rev-vdW-DF2 gives SnBrF (space group No. 129) a total spin moment of 0.00 μB per formula unit.
r2SCAN gives Co₂FeSi (space group No. 123) a total spin moment of 5.79 μB per formula unit.
r²SCAN+rVV10 gives CsBrCl (space group I4/mmm) a total spin moment of 0.00 μB per formula unit.
r2SCAN predicts that Ba₂Zn₂GaGe (space group No. 59) has a total spin moment of 0.00 μB per formula unit.
r²SCAN+rVV10 gives CeYTe₃ (space group No. 63) a total spin moment of 0.00 μB per formula unit.
r2SCAN gives La2NiRh (space group Amm2) a total spin moment of 0.00 μB per formula unit.
r²SCAN+rVV10 gives FeOCl-type TiNI a total spin moment of 0.00 μB per formula unit.
r2SCAN gives LiCo₃S₈ (space group No. 148) a total spin moment of 2.00 μB per formula unit.
r²SCAN+rVV10 predicts that GdIBrCl (space group No. 2) has a total spin moment of 0.00 μB per formula unit.
r2SCAN gives LiIrAl₂ (space group No. 225) a total spin moment of 0.00 μB per formula unit.
optB86b-vdW gives TeIBr (space group No. 62) a total spin moment of 0.00 μB per formula unit.
optB88-vdW predicts that GeBrCl (space group Pc) has a total spin moment of 0.00 μB per formula unit.
r²SCAN+U predicts that rutile MnF2 (space group P42/mnm) has a total spin moment of 0.00 μB per formula unit.
r²SCAN+rVV10 predicts that Sc₄SbTe₃ (space group No. 139) has a total spin moment of 0.00 μB per formula unit.
r2SCAN gives RbNbO₃ (space group No. 163) a total spin moment of 0.00 μB per formula unit.
r²SCAN+rVV10 gives Sr3Mn2O8 (space group R-3m) a total spin moment of 0.00 μB per formula unit.
r2SCAN predicts that Sc3HfH8 (space group R-3m) has a total spin moment of 0.00 μB per formula unit.
rev-vdW-DF2 gives La₃FeAl₂O₉ (space group No. 65) (remark: another spin order may be lower) a total spin moment of 1.22 μB per formula unit.
r²SCAN+U+rVV10 gives Cs₂CoBr₄ (space group No. 11) a total spin moment of 0.00 μB per formula unit.
PBE+U gives AgNiPO₄ (space group No. 62) a total spin moment of 0.00 μB per formula unit.
PBEsol predicts that V₂ZrCrN₄ (space group No. 47) (remark: doubtful) has a total spin moment of 0.37 μB per formula unit.
HSE06 predicts that LiSrAl₂N₃ (space group No. 12) has a total spin moment of 0.00 μB per formula unit.
PBE gives AlBC (space group Cmcm) a total spin moment of 0.00 μB per formula unit.
r²SCAN+rVV10 predicts that Rb2HgSe (space group Fm-3m) has a total spin moment of 0.00 μB per formula unit.